| Formula | Space group | Functional | Field gradient Vzz (Mn) [×10²¹ V/m²] | Field gradient's asymmetry (Mn) | Quadrupole coupling size (Mn) [MHz] | Highest NQR line (Mn) [MHz] |
|---|---|---|---|---|---|---|
| Co2MnFe3P6O24 | R3, #146 | r2SCAN+U | 1.13 | 0.12 | 9.01 | 2.69 |